r²SCAN+U run on PuCdCsCl6 (Imma) finished: magnetization M = 0.56 μB/atom
r2SCAN run on Ca3Lu4O9 (R3), at 300 K finished: lattice contribution to the thermal conductivity parallel to a = 3.2 W/m·K, lattice thermal conductivity along [010] = 3.2 W/m·K, κ_lat (c axis) = 3.9 W/m·K
HSE06 run on Tl3Bi2CrSe6 (C2/m) finished: calculated minimum direct band gap = 1.20 eV, calculated band gap including spin-orbit coupling = 0.55 eV
r2SCAN run on NaBe4SbO7 (P63mc), (11-20) surface, ending in half a plane of Be2O4 over NaBe2SbO3, from the bulk band edges finished: E_vac − E_CBM = 3.22 eV
r²SCAN with spin–orbit coupling run on AcCsO2 (P6_3/mmc) finished: spin-splitting energy ΔE (VB) = 0.00 meV, valence-band spin-splitting constant = 0.00 eV Å, conduction-electron spin splitting = 0.00 meV, spin-splitting parameter α of the conduction band = 0.00 eV Å
PBEsol run on AlPdMg4, thin film exposing the (100) face, approximately 10 Å thick (remark: doubtful) finished: DOS within ~0.2 eV of EF = 0.456 states/eV per atom
r2SCAN run on BaZr2O5 (C2/m) finished: shear modulus of elasticity = 53.9 GPa, elastic modulus (E) = 141 GPa, Poisson's ratio = 0.31, density ρ = 5.44 g/cm³, bulk modulus = 121 GPa, Ranganathan–Ostoja-Starzewski anisotropy index = 0.71
r2SCAN run on Sc5SbSe5 (C2/m) finished: scandium 3d density of states at the Fermi energy per eV per scandium atom = 0.71, antimony 5s density of states at the Fermi energy per eV per antimony atom = 0.003, antimony 5p density of states at the Fermi energy per eV per antimony atom = 0.077, selenium 4p density of states at the Fermi energy per eV per selenium atom = 0.051
EAM (force field) run on Pd6TaMg (P4/mmm) (remark: without LO-TO splitting) finished: top zone-centre optical mode = 328 cm^-1
r2SCAN run on Zn2AuCa2 (C2/m) finished: calcium 3d density of states at the Fermi energy per eV per calcium atom = 0.58, gold 5d density of states at the Fermi energy per eV per gold atom = 0.046, zinc 3d density of states at the Fermi energy per eV per zinc atom = 0.005
HSE06 run on Ba4Fe2S4I5 (I4/m) finished: calculated Eg = 2.42 eV
r²SCAN+rVV10 run on La3SnN (Pm-3m) finished: density ρ = 6.92 g/cm³, E_hull (compound itself excluded from the hull) = -45 meV/atom, crystal binding energy relative to isolated atoms = 5.38 eV atom⁻¹, Fermi-level density of states = 0.62 per eV per atom
r2SCAN run on CsUO2(SeO3)Cl (P21/c), (001) surface, ending in O over Cs, from the bulk band edges finished: surface ionization potential (IP) = 6.67 eV
r²SCAN+rVV10 run on Fd-3m C(111) on C2/m Ga2O3(100) finished: minimum interfacial distance = 1.42 Å
r²SCAN+U run on TiMnBa2O6 (R-3m) finished: Curie-Weiss temperature θCW = -37 K
EAM (force field) run on PtNi (R-3m), (10-10) in-plane biaxial strain of +0.75% finished: frequency of the lowest Γ-point optical mode (negative values denote imaginary frequencies) = 104.9 cm^-1